First-principles data

1. HfTi2C3 (space group No. 139): DFT-PBE DOS near E_F (about ±0.2 eV) 0.139 states/eV per atom
2. BiSb3Se2Te4 (space group Cm), sheet, 2 layers: PBE+D3(BJ) cleavage energy 0.45 J/m²
3. Li2Mo3Ir15 (space group No. 12): DFT-PBEsol atomic volume 13.9 Å3/atom
4. La2AlRhO6 (space group No. 14): DFT-HSE06 calculated minimum vertical gap between the valence and conduction bands 3.53 eV
5. La8Ge3I8 (space group No. 164): DFT-r2SCAN magnetization M 0.00 μ_B/atom
6. Na (space group Im-3m): DFT-r2SCAN ρ(300 K) 3.0 μΩ cm; vs measured: resistivity 4.3 μΩ cm (273 K)
7. SmPd2Sb2 (space group No. 129): the free ion's multiplets effective magnetic moment of the free f ion at 300 K 1.6 μ_B
8. CrVF6 (space group No. 148): r2SCAN+U mass density 3.75 g/cm^3
9. B33 HfPt: linear response in r2SCAN λ_e-ph 0.30
10. CsCu4Se3 (space group No. 123): r2SCAN+rVV10 E_form -0.46 eV per atom
11. Mn6FeAlSi2 (space group No. 87): DFT-r2SCAN mass density 6.39 g/cm^3, cohesive energy (E_coh) 3.94 eV per atom, electronic density of states at the Fermi level N(E_F) 0.27 per eV per atom
12. K4LaPtSi3 (space group Pmmn): DFT-r2SCAN atomic volume 39.1 Å3/atom
13. cubic rhenium trioxide: DFT-PBE DOS near E_F (about ±0.2 eV) 0.217 states/eV per atom, mean Fermi speed 8.745 10⁵ m/s
14. CoNiCu (space group No. 44), (100) surface, slab thickness = 6.1 Å: DFT-PBEsol magnetization M 0.84 μ_B/atom
15. tribarium diantimonide (space group No. 164): DFT-r2SCAN mass density 4.84 g/cm^3, formation energy with respect to competing phases 19 meV/atom, cohesive energy (E_coh) 3.51 eV per atom
16. c-boron phosphide: GW (G0W0 from LDA) calculated VBM–CBM gap 2.06 eV; vs measured: band gap 2.0 eV (adamantine, 300 K)